Calculated properties

We ran PBE on tetragonal As2 Ba1 Co2 (I4/mmm, tetragonal) and found that its magnetic moment is 0.37 μB per formula unit.
We ran r2SCAN on orthorhombic Ga5 Ge1 Ti2 (Cmmm, orthorhombic) and found that its magnetic moment is 0.00 μB per formula unit.
We ran r2SCAN on La2WO6 (Pmn21) and found that its magnetic moment is 0.00 μB per formula unit.
When rhombohedral Ga4 P4 S1 Zn1 (R3m, rhombohedral) is calculated with HSE06, the magnetic moment is 0.00 μB per formula unit.
We ran r²SCAN+rVV10 on ThTeS (P-62m) and found that its magnetic moment is 0.00 μB per formula unit.
When tetragonal Co1 Ni9 Zn2 (P4/mmm, tetragonal) is calculated with r2SCAN, the magnetic moment is 7.12 μB per formula unit.
We ran r2SCAN on monoclinic Ir1 Ni5 (C2/m, monoclinic) and found that its magnetic moment is 4.84 μB per formula unit.
We ran r2SCAN on FeGa2Sn (Pccn) and found that its magnetic moment is 0.00 μB per formula unit.
When orthorhombic Cs1 P2 Pt1 Tl1 (Cmcm, orthorhombic) is calculated with r²SCAN+rVV10, the magnetic moment is 0.00 μB per formula unit.
We ran r2SCAN on monoclinic Co3 P2 Y1 (C2/m, monoclinic) and found that its magnetic moment is 0.00 μB per formula unit.
When Fe3RhIr2 (Cmmm) is calculated with r2SCAN, the magnetic moment is 0.00 μB per formula unit.
When hexagonal Li2 P1 Pt1 (P6_3/mmc, hexagonal) is calculated with r2SCAN, the magnetic moment is 0.00 μB per formula unit.